Compound  Symmetry  System  measured  Method  Remark  Result
UWC2  Pnma  (001) surface, 5.5 Å film  -  SG4  doubtful: it includes the strain energy of another functional's geometry  surface energy σ 3.5 J m-2
CoPtSn4  P4/mmm  -  -  r2SCAN  -  reflectivity for light of wavelength 450 nm 54 %; reflectivity for light of wavelength 550 nm 57 %; reflectivity for light of wavelength 633 nm 56 %; reflectivity for light of wavelength 650 nm 55 %
orthorhombic lithium tantalate (LiTaO3)  Cmmm, #65  -  LiTaO3 (R3c): band gap 4.6 eV  LDA  -  computed band gap 2.3 eV
tetragonal Cu2AuAl  I4/mmm, #139  -  -  r2SCAN  -  computed band gap 0.0 eV